With r2SCAN with HSE06 band edges, we obtain for Mg on Er's site in NaErS2 [R-3m] a unpaired electrons outside 4f shells (charge +1) of 0.00, a unpaired electrons outside 4f shells (charge 0) of 1 and a unpaired electrons outside 4f shells (charge -1) of 0.00.

With r2SCAN with HSE06 band edges, we obtain for Er vacancy in Er2Ge2O7 [P41212] a unpaired electrons outside 4f shells (charge -1) of 0.00, a unpaired electrons outside 4f shells (charge -2) of 1 and a unpaired electrons outside 4f shells (charge -3) of 0.00.

With r2SCAN with HSE06 band edges, we obtain for antisite Li on the Pr sublattice in monoclinic PrLiO₂ [P2₁/c] (remark: further charges may be stable) a unpaired electrons outside 4f shells (charge 0) of 0.00, a unpaired electrons outside 4f shells (charge -1) of 1 and a unpaired electrons outside 4f shells (charge -2) of 0.00.

With r2SCAN with HSE06 band edges, we obtain for Er substituting for Ga in alpha-quartz-type GaAsO₄ a unpaired electrons outside 4f shells (charge +1) of 1 and a unpaired electrons outside 4f shells (charge 0) of 0.00.

Calculations on Gd on Pd's site in PdGeSeS2 [C2/m] with r2SCAN+rVV10 with HSE06 band edges yield a unpaired electrons outside 4f shells (charge +1) of 0.00, a unpaired electrons outside 4f shells (charge 0) of 1 and a unpaired electrons outside 4f shells (charge -1) of 0.00.